[r²SCAN with HSE06 band edges] crystalline IrTa on amorphous HfO2 with 4.5 O/nm² between them (remark: a learned potential made the glass; doubtful): hole barrier = 3.421 eV
[r²SCAN with HSE06 band edges] amorphous SiO₂ with a W₃Sc overlayer (remark: a learned potential made the glass; doubtful): hole barrier = 5.738 eV